Compound	Symmetry	Theory	Lowest zone-centre optic mode frequency (negative when imaginary) [cm-1]
monoclinic PdAu<sub>4</sub>Sn	No. 12	r2SCAN	41.81